Calculations on tetragonal SrCuSeF (P4/nmm) with r2SCAN+rVV10 yield a unit-cell volume (Z = 2) of 142.6 Å³.

Calculations on monoclinic SnPb₃Se₂Te₂ (C2/m) with PET-OMat-S (machine-learned potential) yield a unit-cell volume (Z = 2) of 512.7 Å³.

With DFT (LDA), we obtain for cubic MoH₆ (Im-3m) a unit-cell volume (Z = 2) of 91.04 Å³.

Calculations on CdI2-type ZrTe₂ with r2SCAN+rVV10 yield a unit-cell volume of 92.73 Å³, a number of atoms in the cell of 3 and a volume per atom of 30.91 Å³.

With hybrid DFT (HSE06), we obtain for stishovite (SiO₂) (P4₂/mnm) a unit-cell volume of 46.51 Å³ and a number of atoms in the cell of 6.

With r2SCAN+rVV10, we obtain for trigonal Mg₂TiO₃(TeO₃) (P-3) a unit-cell volume (Z = 6) of 742.2 Å³ and a volume per atom of 12.37 Å³.

Calculations on Ge11Si (P3m1) with MACE-MPA-0 (machine-learned potential) yield a unit-cell volume (12 atoms) of 277.1 Å³ and a volume per atom of 23.09 Å³.

With DFT (r2SCAN), we obtain for rhombohedral Ba₃SrSnO₆ (R-3c) a unit-cell volume (hexagonal axes, 66 atoms) of 1155 Å³.

Calculations on orthorhombic Ti₂As (Pnma) with MS0 yield a unit-cell volume (Z = 4) of 190.7 Å³.

With DFT (r2SCAN), we obtain for triclinic Sn₄Ge₂Si₃C₃ (P1) a unit-cell volume (Z = 1) of 236.8 Å³.

Calculations on tetragonal RbLaSi₂O₆ (P4/mmm) with MACE-MPA-0 (machine-learned potential) yield a unit-cell volume (Z = 1) of 105.3 Å³.

Calculations on ScNiCu2 (I-4m2) with DFT (r2SCAN) yield a unit-cell volume of 106.1 Å³, a number of atoms in the cell of 8 and a volume per atom of 13.26 Å³.

With MACE-MPA-0 (machine-learned potential), we obtain for NaCl-type PaN a unit-cell volume (Z = 4) of 121.9 Å³ and a volume per atom of 15.24 Å³.

Calculations on orthorhombic Li₂CuO₂ (Immm) with DFT (r2SCAN) yield a unit-cell volume (Z = 2) of 96.87 Å³.

Calculations on AsPO4 (Cmcm) with OFR2 yield a unit-cell volume (Z = 4) of 308.3 Å³.

With PBE+D3, we obtain for orthorhombic GeSiO₄ (Pmmm) a unit-cell volume of 106.6 Å³ and a number of formula units Z of 2.

Calculations on tetragonal Ta₅Nb₃Mn₄In₄ (I4mm) with vdW-DF2 yield a unit-cell volume of 589.4 Å³ and a number of formula units Z of 2.

Calculations on MgO (R3m) with DFT (r2SCAN) yield a unit-cell volume (hexagonal axes) of 284.7 Å³ and a number of formula units Z of 12.

Calculations on trigonal GaAl₅N₆ (P3m1) with MACE-MPA-0 (machine-learned potential) yield a unit-cell volume of 130.2 Å³ and a number of formula units Z of 1.

With DFT (r2SCAN), we obtain for monoclinic Ta₂CuAgAl₂ (C2/m) a unit-cell volume of 183.4 Å³, a number of atoms in the cell of 12 and a volume per atom of 15.28 Å³.

With DFT (r2SCAN), we obtain for tetragonal CrPt₆P (P4/mmm) a unit-cell volume (Z = 1) of 119.7 Å³.

With PET-OMat-S (machine-learned potential), we obtain for rhombohedral PdCuO₂ (R-3m) a unit-cell volume (hexagonal axes, 12 atoms) of 137.2 Å³.

Calculations on orthorhombic TiCuB (Cmcm) with DFT-PBE yield a unit-cell volume (12 atoms) of 131.9 Å³.

Calculations on orthorhombic Ni₂CuSn (Pmmn) with DFT (r2SCAN) yield a unit-cell volume of 103.4 Å³ and a number of atoms in the cell of 8.